First-principles data

r2SCAN+rVV10 shifted to the HSE06 gap gives C2H2BNF4 in P21 a refractive index (589 nm, 12° from c) of 1.40, a refractive index along the b axis at 589 nm of 1.51 and a refractive index at 589 nm in a direction 16° from the a axis of 1.52. HSE06 gives Li3Cr4O8 in R-3m a calculated smallest direct gap of 2.05 eV.